According to r²SCAN+rVV10, Sn₃Al₆ScY₃Ca₃O₂₄ in R3̄c, No. 167 has a volume of the unit cell (hexagonal axes) of 2837 Å³, a number of formula units Z of 6 and a volume per atom of 11.82 Å³.
At the r2SCAN meta-GGA level, Sn₃Mo₂Nb₄C₃ in C2/c, No. 15 shows a unit cell volume of 743.5 Å³ and a number of formula units Z of 4.